First-principles data

compound & space group & case & theory & remark & result & experiment \\
\hline
CdCl$_2$ & R-3m & - & r2SCAN & - & E$_{form}$ -1.37 eV/atom & formation enthalpy = -391.5 kJ/mol (C19, 298.15 K) \\
Rb$_2$Cu$_9$CdV$_6$O$_{26}$ & Pm & - & r2SCAN+U & - & E$_{form}$ -1.70 eV/atom & - \\
Ba$_2$GeTe$_2$Se$_2$ & P2$_1$/m & - & r2SCAN + SOC & - & hole-band spin splitting 0.00 meV; spin-splitting parameter α of the valence band 0.00 eV Å; spin splitting of the conduction band 0.00 meV; CB spin-splitting coefficient α 0.00 eV Å & - \\
CaMn$_3$(P$_2$O$_7$)$_2$ & P2$_1$/c & - & HSE06 & - & ε$_∞$ 2.80; refractive index 1.67; Δn 0.017; sub-bandgap reflectance 0.064; electronic contribution to the polarizability 23.4 Å³ per formula unit & - \\
SiCl$_4$ & P2$_1$/c & - & r2SCAN+rVV10 & - & effective mass of electrons 0.78 m₀ & - \\
KInBr$_4$ & Pnna & - & r2SCAN+rVV10 & - & avg. Bader vol. (K) 21.7 Å³; avg. Bader vol. (In) 18.5 Å³; avg. Bader vol. (Br) 41.3 Å³ & - \\
Pd$_4$Al$_3$Sn & P2$_1$ & - & PBEsol & - & B$_0$ 154 GPa & - \\
Nb$_4$NiBi$_2$ & I4/mcm & - & r2SCAN & - & magnitude of the Ni quadrupole coupling constant 18.0 MHz; position of the highest-frequency peak in the nickel NQR spectrum 9.01 MHz; V$_{zz}$ at the Bi nucleus 9.28 ×10²¹ V/m²; EFG asymmetry parameter η at the Bi site 0.06; magnitude of the Bi quadrupole coupling constant 94.7 MHz; position of the highest-frequency peak in the bismuth NQR spectrum 15.8 MHz & - \\
CsNiNbO$_2$F$_4$ & C2 & - & r2SCAN+U & - & magnetic moment 0.00 μB per atom & - \\
melilite-type La$_2$Be$_2$GeO$_7$ & - & hole transport & HSE06 + SOC & - & 600 K Seebeck coefficient when doped to 1e+18 carriers per cubic centimeter 697 μV K⁻¹; 600 K Seebeck coefficient when doped to 1e+19 carriers per cubic centimeter 499 μV K⁻¹; 600 K Seebeck coefficient when doped to 1e+20 carriers per cubic centimeter 303 μV K⁻¹; 600 K Seebeck coefficient when doped to 1e+21 carriers per cubic centimeter 121 μV K⁻¹ & - \\
MoGeSi & P4/nmm & - & r2SCAN, for the best-conducting or the mean polarisation & above a zero of ε1 at 0.53 eV that is too damped to count & energy of the lowest-lying plasmon mode for the most conducting or the mean polarization 20.86 eV & - \\
tetragonal NdFe4Al8 & I4/mmm, #139 & - & r2SCAN & - & DOS(E$_F$) 0.53 per eV per atom & - \\
Y3Rh4Ga2 & C2/m & - & r2SCAN & - & plasma frequency ω$_p$ 3.82 eV; RMS Fermi velocity 4.70 ×10⁵ m/s; ρλ 16.8 ×10⁻¹⁶ Ω m²; smallest principal plasma frequency 3.11 eV; largest principal plasma frequency 4.70 eV; ρλ product along the best axis 12.2 ×10⁻¹⁶ Ω m² & - \\
CuH$_2$N & P-42$_1$m & - & HSE06+D3(BJ) & doubtful: it relaxed to a cell whose proportions differ from the given one's by over 8% & E$_{form}$ 0.14 eV/atom & - \\
Ni2In-type MnPtGa (0001) surface & - & - & r2SCAN & - & surface energy σ 1.25 J/m² & - \\
Pt(001) in contact with Li$_2$CO$_3$(001) & - & - & r2SCAN+rVV10 & this method failed a lab check: a work of adhesion's change between two substrates & work of separation W$_{sep}$ 0.53 J/m²; work of adhesion (limited to the metal's work of cohesion) 0.53 J/m²; contact angle 142 degrees & - \\